compound	space group	case	theory	result	experiment
orthorhombic MnYO3	Pnma	-	r2SCAN+U	G-modulus 78.3 GPa; E-modulus 204 GPa; Poisson ratio (ν) 0.30; calculated density 5.60 g/cc; hydrostatic bulk modulus 170 GPa; universal elastic anisotropy index 0.24	MnYO3 (hexagonal, P63cm): density 5.14 g/cm³ (single crystal)
Ru4VSc3	P4/mmm	-	DFT-r2SCAN	EFG V_zz (V) -0.42 ×10²¹ V/m²; η_Q(V) 0.00; magnitude of the V quadrupole coupling constant 0.533 MHz; highest NQR transition frequency for V 0.114 MHz	-
cubic ZrBaO3	-	-2% uniaxial strain along [001]	DFT-r2SCAN	lowest Γ-point phonon frequency excluding acoustic modes (imaginary reported as negative) 97.71 1/cm; ε_∞ (isotropic average) 4.484; orientationally averaged refractive index in the long-wavelength limit 2.118; double refraction (n_e − n_o) 0.009	unstrained ZrBaO3 (Pm-3m): electronic permittivity 4
AsTe	P-1	at 300 K	r2SCAN+rVV10	grain-interior phonon thermal conductivity parallel to a at 100 nm grain size 1.1 W/m·K; κ_L ∥ b (within one 100 nm grain) 0.55 W/m·K; lattice thermal conductivity κ_L of an individual 100 nm crystallite along the c axis 0.59 W/m·K	-